First-principles data

Crystal, Space group, Theory, Volumetric mass density [g/cc], Signed distance to the hull of all other phases (positive above) [meV per atom], Atomization energy per atom [eV per atom]
AlB3C3, "R-3c, rhombohedral", r²SCAN, 2.57, 106, 6.46